When Mn5SiC2 (space group I4/mcm) is calculated with GGA-PBE, the cell volume V (Z = 4) is 300.5 Å³.

When Ti₂BaSrO₆ (space group Fm-3m) is calculated with GGA-PBE, the cell volume V is 505.5 Å³ and the number of formula units Z is 4.

When HfTiGe2O8 (space group Immm) is calculated with GGA-PBEsol, the cell volume V is 250.5 Å³ and the number of atoms in the cell is 24.

We ran GGA-PBEsol on Sn₂Ni₃Co₃ (space group R3m) and found that its cell volume V (hexagonal axes, 24 atoms) is 300.8 Å³ and its volume per atom is 12.53 Å³.

We ran GAM on NiRh₂Ti (space group P4/mmm) and found that its cell volume V is 54.46 Å³ and its number of atoms in the cell is 4.

We ran GGA-PBE on HgNa₂ (space group I4/mcm) and found that its cell volume V (Z = 4) is 366.5 Å³.

We ran rigid-ion Morse (force field) on tetragonal SrSnO3 (space group I4/mcm) and found that its cell volume V is 267.7 Å³ and its number of formula units Z is 4.

We ran r²SCAN on AlLiRb₂F₆ (space group R-3m) and found that its cell volume V (hexagonal axes, 60 atoms) is 820.8 Å³.

We ran r2SCAN+rVV10 on ScBiO₂Cl₂ (space group P4mm) and found that its cell volume V is 103.0 Å³ and its number of atoms in the cell is 6.

We ran LDA on CuPdScGe₂ (space group I-4m2) and found that its cell volume V (10 atoms) is 157.0 Å³.

We ran LDA on tetragonal LaSeF and found that its cell volume V (6 atoms) is 116.3 Å³.

We ran r²SCAN on TcRb₂OF₄ (space group P4/mmm) and found that its cell volume V (8 atoms) is 151.6 Å³.

We ran GGA-PBE on VCrO₄ (space group Cmmm) and found that its cell volume V is 117.9 Å³ and its number of atoms in the cell is 12.

We ran SevenNet-0 (machine-learned potential) on hcp Pt (space group P63/mmc) and found that its cell volume V (2 atoms) is 31.47 Å³.

We ran vdW-DF3-opt2 on Ga₂Li₂Se₃Te (space group C2) and found that its cell volume V is 394.4 Å³ and its number of formula units Z is 2.

When antiperovskite Na₃SeH is calculated with LDA, the cell volume V (Z = 1) is 85.60 Å³.